Computed values

compound & symmetry & theory & surface energy of the lowest termination of the easiest face [J/m²] & work function of the lowest termination of the easiest face [eV] \\
\hline
BaLa3SbTe3 & P4/mmm & r2SCAN & 0.32 & 1.95 \\